Computed values

tetragonal Ta₅Ru (P4/mmm) was studied in PBEsol+DMFT, where its electronic heat capacity coefficient γ equals 10.950 mJ/(mol K²). Within PBEsol+DMFT, orthorhombic LaPtPd₂Ga₂ (Cmmm) ((010) plane strained biaxially by -1.2%) is found to have an electronic heat capacity coefficient γ of 6.972 mJ/(mol K²). tetragonal Hf₃GeO₈ (I4̄2m) was studied in r2SCAN meta-GGA, where its isochoric heat capacity (50 K) equals 34 J/(mol K), its isochoric heat capacity (100 K) equals 89 J/(mol K), its isochoric heat capacity (200 K) equals 172 J/(mol K), its isochoric heat capacity (298 K) equals 220 J/(mol K), its isochoric heat capacity (600 K) equals 274 J/(mol K) and its isochoric heat capacity (1000 K) equals 289 J/(mol K). Within PBEsol+DMFT, cubic WIrCoCu (F4̄3m) (at a pressure of 6 GPa) is found to have an electronic heat capacity coefficient γ of 19.276 mJ/(mol K²). Within r2SCAN meta-GGA, Ir3CuGa4 (I4/mmm) is found to have an energy above hull of 91 meV/atom, a cohesive energy of 4.92 eV/atom, a states at Fermi level of 0.20 per eV per atom, an unenhanced Sommerfeld coefficient of 3.76 mJ/(mol K²), a density of 13.79 g/cm³ and a formation energy with spin-orbit coupling of -0.317 eV/atom. tetragonal Sr₂Cu₃AgGa₄ (P4̄m2) was studied in r2SCAN meta-GGA, where its energy above hull equals 70 meV/atom, its cohesive energy equals 3.25 eV/atom, its states at Fermi level equals 0.46 per eV per atom, its unenhanced Sommerfeld coefficient equals 10.9 mJ/(mol K²) and its density equals 6.43 g/cm³. Within r2SCAN+rVV10, tetragonal Ag₂HgSnS₄ (I4̄2m) is found to have a vibrational entropy (50 K) of 80.0 J/(mol K), a vibrational entropy (100 K) of 151.2 J/(mol K), a vibrational entropy (200 K) of 256.0 J/(mol K), a vibrational entropy (298 K) of 327.2 J/(mol K), a vibrational entropy (600 K) of 461.6 J/(mol K) and a vibrational entropy (1000 K) of 562.4 J/(mol K). rhombohedral (O₂)PtF₆ (R3̄) was studied in r2SCAN+rVV10, where its energy above hull equals 0.0 meV/atom, its cohesive energy equals 2.93 eV/atom, its states at Fermi level equals 0.41 per eV per atom, its unenhanced Sommerfeld coefficient equals 8.82 mJ/(mol K²), its density equals 4.71 g/cm³ and its formation energy with spin-orbit coupling equals -1.060 eV/atom.